The (010) surface of La2PdCu5 (space group Cmcm) was studied in r2SCAN, where its vacuum work function equals 2.87 eV. Within r²SCAN+rVV10, the La8IrSe4S3(10-11) surface (space group R-3m) (top layer Se (out of Se2S2), then 3 La (out of 4 La) and IrSe2S) is found to have a vacuum work function of 3.25 eV.